DFT results

crystal	symmetry	case	theory	remark	result
K<sub>2</sub>Mg<sub>5</sub>In<sub>3</sub>	I4/mmm, no. 139	-	r2SCAN	-	volume 29.0 Å^3/atom
K<sub>4</sub>Na<sub>2</sub>PAs	P-6m2, no. 187	-	PET-MAD-S 1.6 (machine-learned potential)	without LO-TO splitting	maximum zone-center phonon frequency (no LO-TO splitting) 174 cm⁻¹
AuAlSe<sub>2</sub>	P4<sub>2</sub>/m, no. 84	-	HSE06	-	calculated band gap 3.40 eV
Zn4InAs3	R-3m	electrons	HSE06+SOC	-	Seebeck coefficient at 600 K and a carrier concentration of 1e+18 cm⁻³ -13 μV/K; Seebeck coefficient at 600 K and a carrier concentration of 1e+19 cm⁻³ -13 μV/K; Seebeck coefficient at 600 K and a carrier concentration of 1e+20 cm⁻³ -14 μV/K; Seebeck coefficient at 600 K and a carrier concentration of 1e+21 cm⁻³ -23 μV/K
Ge<sub>3</sub>Si<sub>2</sub>C	P3m1, no. 156	biaxial ε<sub>∥</sub> = +0.5%, (10-10) plane	HISS	-	volume 17.9 Å^3/atom
Ba<sub>2</sub>InAlO<sub>5</sub>	P6<sub>3</sub>/mmc, no. 194	(10-10) surface plane, terminated by a half-occupied layer of O, with Ba<sub>3</sub>In<sub>2</sub>O<sub>2</sub>, 4 O and Ba<sub>2</sub>Al<sub>4</sub>O<sub>4</sub> beneath, from the bulk band edges	r2SCAN	-	surface ionization potential (IP) 5.32 eV
Ba<sub>8</sub>In<sub>8</sub>O<sub>19</sub>	Cm, no. 8	-	r2SCAN	signs depend on the cell's orientation	r<sub>13</sub>^ion -1.23 pm/V; r<sub>33</sub>^ion -1.39 pm/V; r<sub>51</sub>^ion -1.22 pm/V; r<sub>21</sub>^ion 1.23 pm/V; r<sub>31</sub>^ion -1.20 pm/V; r<sub>23</sub>^ion 1.03 pm/V
Sc5Rh	C2/m	-	r2SCAN	-	plasma frequency 2.18 eV; rms electron group velocity at E<sub>F</sub> 2.32 ×10⁵ m/s; ρ<sub>0</sub> × λ 25.6 ×10⁻¹⁶ Ω m²; minimum plasma energy ħω_p 1.36 eV; ħω_p (max) 2.87 eV; figure of merit ρλ along the optimal transport axis 14.9 ×10⁻¹⁶ Ω m²
DyCuPb	P4/nmm, no. 129	-	HISS	-	calculated band gap 0.00 eV
Ba3SrHf4O12	Amm2	-	PBEsol	-	volume 14.2 Å^3/atom
Sc3O2N	Immm	-	r2SCAN	-	luminous transmittance T<sub>lum</sub> for a 10 nm thin film 78 %; energy width ΔE of the hyperbolic window 0.00 eV; mean ε2 over 800–2500 nm (interband only, no Drude term) 8.1
RbNaCd<sub>3</sub>O<sub>4</sub>	Cm, no. 8	-	r2SCAN	-	m<sub>e</sub>*[010] 0.23 mₑ; m<sub>e</sub>* at 20° from [101] 0.24 mₑ; m<sub>e</sub>* at 20° from c 0.33 mₑ
Sc2Pd4GaAl	P-3m1	-	r2SCAN	-	average net Bader charge per Sc atom 1.67 e; average net Bader charge per Pd atom -1.31 e; average net Bader charge per Ga atom 0.31 e; average net Bader charge per Al atom 1.60 e
TaMnAl<sub>2</sub>	P4/mmm, no. 123	-	PBEsol	-	single-crystal elastic constant C13 120.9 GPa; single-crystal elastic constant C33 168.1 GPa; single-crystal elastic constant C44 130.0 GPa; largest single-site spin moment (m<sub>max</sub>) 2.090 μ_B; Poisson's ratio ν<sub>H</sub> in the Hill approximation 0.279; aggregate compressional wave velocity V<sub>P</sub> 5.599 km/s
Cu<sub>2</sub>ReCl<sub>6</sub>	R-3, no. 148	-	r²SCAN+rVV10	-	conduction-band effective mass parallel to the ab plane 2.4 mₑ; electron effective mass along c 5.6 mₑ
LiSr<sub>3</sub>As<sub>2</sub>H	Pnma, no. 62	for T = 600 K	r2SCAN	-	median heat-carrier MFP 10 nm; median phonon group velocity (heat-carrying modes) 2.3 km/s; median phonon lifetime (heat-carrying modes) 4.0 ps